First-principles data

r²SCAN+rVV10 shifted to the HSE06 gap gives NaBC₆H₃F₅ (space group P2₁) a principal refractive index at 589 nm (37° from a) of 1.53, a n (E ∥ b, λ = 589 nm) of 1.72 and a n (λ = 589 nm, E at 37° to c) of 1.79. r²SCAN+rVV10 shifted to the HSE06 gap predicts that Ba₂LaGaS₅ (space group Cmc2₁) has a refractive index for 589 nm light polarised parallel to the a-axis of 2.44, a n (E ∥ b, λ = 589 nm) of 2.37 and a refractive index at 589 nm for light polarized along c of 2.37. r²SCAN+U shifted to the HSE06 gap predicts that LiHf₂VF₁₁ (space group C2/m) has a refractive index at 589 nm for light polarized along c of 1.50, a n (E ∥ b, λ = 589 nm) of 1.53 and an index of refraction for 589 nm light polarized perpendicular to the bc-plane of 1.56. r²SCAN+rVV10 shifted to the HSE06 gap predicts that Tl₃Er₃ZrSe₈ (space group R3̄m) has a refractive index at 589 nm (E ⊥ c) of 3.13 and a refractive index at 589 nm for light polarized along c of 3.19. r²SCAN shifted to the HSE06 gap predicts that Tl₂MgHfO₆ (space group R3) has a refractive index at 589 nm (E ⊥ c) of 2.42 and a refractive index at 589 nm for light polarized along c of 2.24. r²SCAN+rVV10 shifted to the HSE06 gap predicts that Rb2NpCl8 (space group P-1) has a n (λ = 589 nm, E at 43° to c) of 1.67, a real part of the refractive index at 589 nm with the electric field 32° off the b axis of 1.68 and a principal refractive index at 589 nm (41° from a) of 1.89. r²SCAN+rVV10 shifted to the HSE06 gap gives Cs₂TaCl₄F₂ (space group C2/m) a principal refractive index at 589 nm (6° from a) of 1.64, a n (E ∥ b, λ = 589 nm) of 1.74 and a refractive index n for 589 nm light polarised almost normal to the a–b plane of 1.74. As measured, TaSbO4 (stibiotantalite, Pna21) has a refractive index of 2.37 (at 589 nm, least principal value) and a refractive index of 2.404 (at 589 nm, middle principal value, natural mineral). r²SCAN shifted to the HSE06 gap predicts that TaSbO₄ (space group Pnna) has a refractive index for 589 nm light polarised parallel to the a-axis of 2.38, a n (E ∥ b, λ = 589 nm) of 2.29 and a refractive index at 589 nm for light polarized along c of 2.27.